Calculated properties

r²SCAN gives Sr2NiPt4Ga3 [P-4m2] a spontaneous magnetization of 0.032 T and a spin polarization at E<sub>F</sub> of -7 %.

r²SCAN gives LaMnFeC2 [I-4m2] a spontaneous magnetization of 0.50 T and a spin polarization at E<sub>F</sub> of -14 %.

r2SCAN+U predicts that strontium iron rhenium oxide [C2/m, #12] has a spontaneous magnetization of 0.28 T and a spin polarization at E<sub>F</sub> of -100 %. As measured, Sr2FeReO6 (double perovskite, I4/m) has a saturation moment per atom of 0.27 μB (4.2 K).

r²SCAN predicts that Co3Rh2Pt2 [C2/m] has a spontaneous magnetization of 1.05 T and a spin polarization at E<sub>F</sub> of -51 %.

r2SCAN+U predicts that the lithium calcium uranium fluoride LiCaUF8 [I-4] has a spontaneous magnetization of 0.078 T.

r²SCAN gives ScVSi [P4/nmm, #129] a spontaneous magnetization of 0.14 T and a spin polarization at E<sub>F</sub> of 27 %.